DFT results

Crystal & Symmetry & System & Functional & Remark & Result & expt. \\
\hline
NbRhSr$_2$O$_6$ & Fm$\bar{3}$m & - & r2SCAN & - & E$_{form}$ -2.67 eV per atom & - \\
GeF$_2$(011)/KBr(100) junction & - & - & r2SCAN+rVV10 & - & W$_{sep}$ 0.314 J m-2; d$_{min}$ (film–substrate) 2.66 angstrom; interface dipole 0.574 eV & - \\
CuAl3P2Se2 & P-4m2 & at 600 K & r2SCAN & - & κ$_L$ 4.1 W/(m·K); κ$_{lat}$ without phonon-isotope scattering 4.1 W/(m·K); lattice thermal conductivity κ$_L$ for 100 nm grains 2.7 W/(m·K); lattice thermal diffusivity (D$_{lat}$) 2.1 mm²/s; isochoric volumetric heat capacity 1.90 MJ/(m³ K); heat-capacity-weighted anharmonic phonon linewidth as a percentage of frequency 2.5 & - \\
InMn$_2$Y & R3m & - & MACE-MPA-0 (machine-learned potential) & without LO-TO splitting & highest-frequency Γ mode without LO–TO splitting 221 cm^-1 & - \\
FeSi2 & Cmce & - & r2SCAN & - & calculated largest energy gap near the Fermi level 0.946 eV; calculated energy of the lowest unoccupied state relative to the highest occupied state 0.946 eV & band gap 0.85 eV (β, direct, approximate) \\
melt-quenched amorphous Ta$_2$O$_5$–La$_2$O$_3$ (89 mol% Ta$_2$O$_5$, 11 mol% La$_2$O$_3$) & - & - & r2SCAN+rVV10 & a learned potential made the glass & isochoric specific heat capacity from harmonic phonons at 100 K 0.131 J/(g K); isochoric specific heat capacity from harmonic phonons at 150 K 0.189 J/(g K); isochoric specific heat capacity from harmonic phonons at 200 K 0.234 J/(g K); isochoric specific heat capacity from harmonic phonons at 250 K 0.267 J/(g K); isochoric specific heat capacity from harmonic phonons at room temperature 0.293 J/(g K); isochoric specific heat capacity from harmonic phonons at 400 K 0.327 J/(g K) & - \\
TaO$_2$(100) deposited on MoO$_3$(100) & - & - & r2SCAN+rVV10 with HSE06 band edges & this method failed a lab check: a barrier's change between two metals on one substrate & n-type Schottky barrier 0.18 eV; p-type Schottky barrier 3.02 eV & - \\
RuTiZr & Imma & - & r2SCAN & - & second-order elastic constant C$_{44}$ 21.2 GPa; second-order elastic constant C$_{55}$ 62.3 GPa; second-order elastic constant C$_{66}$ 56.5 GPa & - \\
Al$_8$Fe$_4$Ce & I4/mmm & - & r2SCAN & - & color coordinate L* 78; a* value 1; CIELAB b* 3; chroma C* 3 & - \\
Zn$_6$Rh$_5$Ni & Immm & - & r2SCAN & - & ρλ product along the least favorable axis 11.0 ×10⁻¹⁶ Ω m² & - \\
Zn$_3$BeS$_2$TeSe & Amm2 & - & PBEsol & - & average ε$_∞$ 6.935; mean long-wavelength refractive index 2.634 & - \\
1L-MoS$_2$ contacted by Pt(111) & - & - & r2SCAN+rVV10 & - & unrelaxed work of adhesion 1.099 J m-2; out-of-plane spacing between the 2D layer and the electrode 2.388 angstrom; WF of the contact 5.855 eV; ΔE$_{vac}$ on adding the sheet -0.760 eV & - \\